According to r2SCAN meta-GGA, LaSc4O6 (Cmcm) has a bulk modulus B0 of 172 GPa.
At the PET-OMAD-S (machine-learned potential) level, IrRuCaAs2 (I-4m2) shows a bulk modulus B0 of 91 GPa.
At the r2SCAN meta-GGA level, PtHfSi (P-62m) shows a bulk modulus B0 of 202 GPa.
According to r2SCAN meta-GGA, AuLaBa2O6 (Fm-3m) has a bulk modulus B0 of 130 GPa.
According to r2SCAN meta-GGA, orthorhombic FeMnP has a bulk modulus B0 of 188 GPa.
According to r2SCAN meta-GGA, Be12Pd (I4/mmm) has a bulk modulus B0 of 130 GPa.
According to r2SCAN meta-GGA, ReW5C6 (P-62m) has a bulk modulus B0 of 412 GPa.
According to r2SCAN meta-GGA, ZnCa2P2 (Cmc2_1) has a bulk modulus B0 of 59 GPa.